* MgV2O2F6 (P1): r2SCAN+U net magnetization 0.16 T
* cubic Co₇V (No. 225): r2SCAN net magnetization 1.29 T, spin polarization ratio at the Fermi level -76 %
* La3Ga2Si (Pnma): r2SCAN net magnetization 0.076 T, spin polarization ratio at the Fermi level 18 %
* cubic RhRb₂Cl₆ (No. 225): r2SCAN+rVV10 net magnetization 0.050 T, spin polarization ratio at the Fermi level -100 %
* Mn2TaGa (Fm-3m): r2SCAN net magnetization 1.01 T, spin polarization ratio at the Fermi level -6 %
* orthorhombic Zn₂PtNi₅ (No. 65): r2SCAN net magnetization 0.35 T, spin polarization ratio at the Fermi level -55 %
* trigonal K₂MnP₂O₈ (No. 147): r2SCAN+U net magnetization 0.19 T
* monoclinic CoYRbCl₆ (No. 5): r2SCAN+U+rVV10 net magnetization 0.13 T
* monoclinic IrEu₂LiO₆ (No. 14): r2SCAN net magnetization 0.99 T, spin polarization ratio at the Fermi level 100 %
* orthorhombic Fe₃Cr (No. 65): r2SCAN net magnetization 1.73 T, spin polarization ratio at the Fermi level 25 %
* rhombohedral Cs₂EuC₂O₆ (No. 166): r2SCAN net magnetization 0.43 T
* tetragonal NpRa₂S₆ (No. 137): r2SCAN+rVV10 net magnetization 0.14 T
* LuPu2O6 (Immm): r2SCAN+U net magnetization 0.72 T, spin polarization ratio at the Fermi level 100 %
* hexagonal NiCe₃SiS₇ (No. 173): r2SCAN net magnetization 0.090 T, spin polarization ratio at the Fermi level 100 %
* Na2CrUS4 (P2/m): r2SCAN net magnetization 0.41 T
* Y5Hf (Cmmm): r2SCAN net magnetization 0.033 T, spin polarization ratio at the Fermi level -24 %
* monoclinic VHg₃O₂F₆ (No. 12): r2SCAN+U+rVV10 net magnetization 0.064 T
* monoclinic AuAgPd₄ (No. 13): r2SCAN net magnetization 0.063 T, spin polarization ratio at the Fermi level -51 %
* tetragonal Ti₂Ba₂CsF₁₁ (No. 119): r2SCAN+U net magnetization 0.082 T
* monoclinic Np₂RhRb₂S₆ (No. 12): r2SCAN+rVV10 net magnetization 0.27 T
* tetragonal CoFeScB₂ (No. 119): r2SCAN net magnetization 0.60 T, spin polarization ratio at the Fermi level 13 %
* hexagonal Sn₂FeTi₆ (No. 189): r2SCAN net magnetization 0.020 T, spin polarization ratio at the Fermi level -2 %
* monoclinic MnLi₄Si₂O₇ (No. 9): r2SCAN+U net magnetization 0.41 T
* cubic GaCo₄S₈ (No. 216): r2SCAN net magnetization 0.052 T, spin polarization ratio at the Fermi level -56 %
* K2CrSnBr6 (P21/c): r2SCAN+U+rVV10 net magnetization 0.15 T
* Y3Rh (Cmcm): r2SCAN net magnetization 0.079 T, spin polarization ratio at the Fermi level 27 %
* tetragonal GaIr₆Fe (No. 123): r2SCAN net magnetization 0.37 T, spin polarization ratio at the Fermi level 1 %
* trigonal Al₂EuSi₂O₈ (No. 147): r2SCAN net magnetization 0.46 T
* triclinic Pb₂Cu₇As₆O₂₄ (No. 2): r2SCAN+U net magnetization 0.024 T
* hexagonal Ni₅Pu (No. 191): r2SCAN net magnetization 0.43 T, spin polarization ratio at the Fermi level 65 %
* monoclinic HfMnNaS₄ (No. 8): r2SCAN net magnetization 0.30 T, spin polarization ratio at the Fermi level 100 %
* orthorhombic Ga₃MgSr₃ (No. 63): r2SCAN net magnetization 0.004 T, spin polarization ratio at the Fermi level -25 %